DFT results

Formula; Symmetry; Functional; Result
Na₂CaV₄O₁₂; P4/nbm, #125; GGA-PBEsol; "conventional cell volume 531.5 Å³; number of atoms in the cell 38; volume per atom 13.99 Å³"
Ta2NbRu3; Pmma; r²SCAN; "volume of the conventional unit cell 188.9 Å³; number of formula units Z 2"
CdPtF₆; R3̄m, #166; GGA-PBE; "volume of the unit cell (hexagonal axes) 435.5 Å³; number of formula units Z 3"
Y₄Ir₂AgAuC₂; I4/mmm, #139; r2SCAN+SOC; cell volume V (20 atoms) 385.5 Å³
MgAl₂Si₂; P3̄m1, #164; r²SCAN; "volume of the conventional unit cell 95.40 Å³; number of atoms in the cell 5"
Pt₂SSe₃; P2/m, #10; PBE+D3(BJ); "cell volume V 230.1 Å³; number of formula units Z 2; volume per atom 19.18 Å³"
CaLaCuAg; F-43m; r²SCAN; "unit cell volume 396.5 Å³; number of formula units Z 4"
SrPbSn₂O₆; P4/nbm, #125; GGA-PBEsol; "unit cell volume 267.4 Å³; number of formula units Z 2; volume per atom 13.37 Å³"